First-principles data

SrAgIn₃ (space group Cmcm) by r2SCAN → energy above the hull (EAH) 0.0 meV per atom, cohesive energy (E_coh) 2.79 eV per atom, D(EF) 0.36 per eV per atom, bare Sommerfeld coefficient 4.25 mJ/(mol K²), calculated density 6.71 g/cm3
ZrCu₅Zn₇ (space group Imm2) by r2SCAN → energy above the hull (EAH) 9 meV per atom, cohesive energy (E_coh) 2.90 eV per atom, D(EF) 0.46 per eV per atom, bare Sommerfeld coefficient 14.2 mJ/(mol K²), calculated density 8.16 g/cm3
luzonite-type In₀.₂₅Ga₀.₇₅P (space group P4̄3m) by r2SCAN → vibrational entropy at 50 K 5.0 J/(mol K), vibrational entropy at 100 K 16.4 J/(mol K), vibrational entropy at 200 K 37.8 J/(mol K), vibrational entropy at 298 K 54.4 J/(mol K), vibrational entropy at 600 K 86.8 J/(mol K), vibrational entropy at 1000 K 111.8 J/(mol K)
α″-Fe₈N by r2SCAN → energy above the hull (EAH) 0.0 meV per atom, cohesive energy (E_coh) 4.74 eV per atom, D(EF) 0.36 per eV per atom, bare Sommerfeld coefficient 7.65 mJ/(mol K²), calculated density 7.58 g/cm3; vs measured: density = 7.5 g/cm³ (x-ray density)